Computed values

Sb2(PO4)3 in R-3 by DFT (r2SCAN) => field gradient Vzz (P) 2.13 ×10²¹ V/m², field gradient's asymmetry (P) 0.85
CoIr in I41/amd by DFT (r2SCAN) => formation energy 0.06 eV/atom
AlGe in P-1, O interstitial (O_i) by DFT (r2SCAN) => binding energy of one added O atom 3.59 eV, volume that one added O atom takes up 13.2 Å³, change of the cell's net moment with one O atom added 0.00 μB
MgSiO3 post-perovskite in Cmcm, -1.2% uniaxial strain along [100] by hybrid DFT (HSE06) => computed smallest direct gap 7.211 eV, energy relative to the unstrained cell 2.422 meV/atom, uniaxial stress, positive in tension -7.737 GPa [observed: unstrained MgSiO3 (enstatite, Pbca): band gap 8.8 eV (300 K, normal-incidence specular reflectance)]
Fe4C in I4/mmm by DFT (r2SCAN) => bulk modulus 162 GPa
BaSrCu2Sb2 in P-3m1 by r2SCAN+rVV10 => plasma frequency 0.64 eV, rms Fermi velocity 2.68 ×10⁵ m/s, resistivity times mean free path 400 ×10⁻¹⁶ Ω m², lowest plasma frequency 0.30 eV, highest plasma frequency 0.76 eV, resistivity times mean free path along best axis 290 ×10⁻¹⁶ Ω m²
Hf3Pt2CuZn3 in P-62m by DFT (r2SCAN) => field gradient Vzz (Cu) 2.16 ×10²¹ V/m², field gradient's asymmetry (Cu) 0.00
Au2ReCl8 in P-1 by r2SCAN+rVV10 => volume 24.2 Å³/atom
SrPtBr4 in I-4m2 by r2SCAN+rVV10 => nearest neighbours (Pt–Br) 2.44 Å, nearest neighbours (Sr–Br) 3.16 Å
VSi2 in Fddd, (100) biaxial strain, ε = -1% by hybrid DFT (HSE06) => computed band gap 0.00 eV [observed: unstrained VSi2 (P6222): band gap 0 eV (a metal, no gap)]
cubic BaFeO3, +2.4% (111) biaxial strain, out-of-plane dimension fixed by HISS => density of states within about 0.2 eV of the Fermi level 0.093 states/eV per atom, spin polarisation near the Fermi level 100 %, largest spin moment on one atom 3.921 μB, energy relative to the unstrained cell 16.82 meV/atom, mean in-plane stress, positive in tension 8.685 GPa
SrAg9Bi2 in R-3m by DFT (r2SCAN) => mean Bader basin volume (Sr) 19.7 Å³, mean Bader basin volume (Ag) 20.0 Å³, mean Bader basin volume (Bi) 28.7 Å³
MnPuO4(OH)2 in Cm by DFT (r2SCAN) => nearest neighbours (O–H) 1.01 Å, nearest neighbours (Mn–O) 1.82 Å, nearest neighbours (Pu–O) 1.90 Å
P63mc CdSe(10-10) on Pm-3m CsAu(110) by r2SCAN+rVV10 => work of separation 0.61 J/m², shortest distance across 2.62 Å, interface dipole 2.39 eV
Ca3AsP in P21/c by HSE06 with spin–orbit coupling => undoped conductivity over relaxation time (900 K) 0.00058 ×10¹⁸ per Ω m s
Sr2USe4 in Pbam by r2SCAN+rVV10 => energy above hull 19 meV/atom, cohesive energy 4.97 eV/atom, density 5.77 g/cm³, formation energy with spin-orbit coupling -2.017 eV/atom
V3W5Cu2 in P4/nmm by DFT (r2SCAN) (remark: the magnetic order is undecided) => magnetic moment 0.00 μB/atom
In3GaO6(332) surface in Ia-3, terminated by O (out of In2O2), with a half-occupied layer of In2O2, In4O6 (out of In4O8) and O beneath, from the bulk band edges by DFT (r2SCAN) => surface electron affinity 4.95 eV
AgSeS in R3m by DFT (r2SCAN) => permittivity at 633 nm (ε1) -0.89, permittivity at 633 nm (ε2) 3.6
CaTiCu2 in P4/mmm by DFT-PBEsol => bulk modulus 79 GPa
Sc2TeS in P63/mmc by DFT (r2SCAN) => volume 21.0 Å³/atom
Cs5Se3 in I4/m by r2SCAN+rVV10 => energy above hull 2 meV/atom, cohesive energy 2.78 eV/atom, density 4.61 g/cm³
P63mc ZnO(0001)B on Fm-3m Li2O(111), fit 2 by r2SCAN+rVV10 => work of separation 1.67 J/m², shortest distance across 1.83 Å, interface dipole -0.466 eV
MoGe2 in P6222, (0001) biaxial strain, ε = -0.75% by PET-OMAD-S (machine-learned potential) => energy relative to the unstrained cell 1.607 meV/atom, mean in-plane stress, positive in tension -2.357 GPa